Simulation summary

Compound & Symmetry & System & Method & Result & observed \\
\hline
Ga$_{9}$Ru$_{5}$Y$_{2}$ & I4/mmm, No. 139 & - & r2SCAN & cell volume per atom 15.7 Å³ per atom & - \\
CaMg2Ga & Cmcm & - & r2SCAN & volume-specific absorption cross-section σ$_{abs}$/V of a small sphere in H₂O (400–700 nm) 15 μm²/μm³; volume-specific absorption cross-section σ$_{abs}$/V of a small sphere in H₂O (700–1350 nm) 3.6 μm²/μm³ & - \\
Mo$_{3}$TiS$_{6}$Te$_{2}$ & P3m1, No. 156 & - & r²SCAN+D3(BJ) & cell volume per atom 19.8 Å³ per atom & - \\
YBaS$_{2}$F & P4/mmm, No. 123 & electrons as charge carriers & r²SCAN+SOC & maximum power factor divided by relaxation time at 300 K 3.8 ×10¹⁰ W/(m K² s); maximum power factor divided by relaxation time at 600 K 12 ×10¹⁰ W/(m K² s); maximum power factor divided by relaxation time at 900 K 25 ×10¹⁰ W/(m K² s) & - \\
CuKCs$_{4}$O$_{2}$S & P4/mmm, No. 123 & - & r²SCAN+rVV10 & modulus of the sulfur nuclear quadrupole coupling e²Qq/h 2.97 MHz; highest zero-field quadrupole resonance frequency of the S nuclei 1.48 MHz & - \\
CaN$_{2}$Sn & R$\bar{3}$m & 300 K & r2SCAN & κ$_{lat}$ 16 W/m·K; isotopically pure κ$_{ph}$ 17 W/m·K; polycrystalline lattice thermal conductivity (100 nm grain size) 11 W/m·K; lattice thermal diffusivity (D$_{lat}$) 6.5 mm²/s; ρc_v 2.53 MJ/(m³ K); mode-heat-capacity-weighted average anharmonic linewidth as a percentage of frequency 1.7 & - \\
C$_{12}$H$_{16}$Fe$_{2}$N$_{4}$O$_{2}$S$_{2}$ & Cc, No. 9 & - & r²SCAN+rVV10 & E_above_hull 294 meV atom⁻¹; E$_{coh}$ per atom 4.59 eV/atom; theoretical density 1.71 g cm⁻³ & - \\
CaLuO$_{4}$B & Pnma, No. 62 & - & r2SCAN & Ca rms displacement from equilibrium along a, ⟨u_a²⟩^(1/2), at 298 K 0.073 Å; root mean square displacement (RMSD) of Ca along the crystallographic b axis at 298 K 0.079 Å; rms displacement of Ca along c at 298 K 0.085 Å; Lu rms displacement from equilibrium along a, ⟨u_a²⟩^(1/2), at 298 K 0.066 Å; root mean square displacement (RMSD) of Lu along the crystallographic b axis at 298 K 0.065 Å; rms displacement of Lu along c at 298 K 0.074 Å & - \\
Nb$_{2}$La$_{2}$N$_{5}$ & C2/m, No. 12 & - & r2SCAN & bare plasma frequency ω$_{pl}$ 2.45 eV; Fermi-surface rms average of v$_{F}$ 4.41 ×10⁵ m/s; bulk resistivity × electron mean free path 39.1 ×10⁻¹⁶ Ω m²; lowest plasma frequency ω$_{p}$ 1.79 eV; largest principal value of ω$_{p}$ 3.30 eV; resistivity scaling figure of merit ρλ for the best axis 24.0 ×10⁻¹⁶ Ω m² & - \\
Cr$_{2}$PdBaO$_{8}$ & P$\bar{3}$, No. 147 & - & r2SCAN & formation energy per atom -1.92 eV/atom & - \\
ZnYF$_{5}$ & C2/c, No. 15 & - & r²SCAN+SOC & E$_{g}$ (r2SCAN+SOC) 5.92 eV & - \\
Al$_{5}$PtCo & Cm, No. 8 & in the CoNiAl$_{5}$ lattice & PBEsol & computed band-gap energy 0.00 eV & - \\
Co$_{2}$MgY$_{2}$ & P4/mbm, No. 127 & - & r2SCAN & bare plasma frequency ω$_{pl}$ 2.01 eV; Fermi-surface rms average of v$_{F}$ 2.21 ×10⁵ m/s; bulk resistivity × electron mean free path 29.1 ×10⁻¹⁶ Ω m²; lowest plasma frequency ω$_{p}$ 1.88 eV; largest principal value of ω$_{p}$ 2.26 eV; resistivity scaling figure of merit ρλ for the best axis 23.0 ×10⁻¹⁶ Ω m² & - \\
Zn$_{5}$Pt$_{3}$Sr$_{2}$ & Ibam, No. 72 & - & r2SCAN & ε′(633 nm) -9.1; imaginary permittivity ε″ at 633 nm 16 & - \\
IrSbS & Pbca, No. 61 & $\mathrm{V_{S}}$, defect formation energy minimized over growth conditions & r²SCAN with HSE06 band edges & formation energy at the VBM for charge state 0 2.23 eV; formation energy at the VBM for charge state -1 4.03 eV & - \\
chalcopyrite CGSe & - & - & HSE06 & T$_{Debye}$ 283 K & Debye temperature = 275 K (chalcopyrite) \\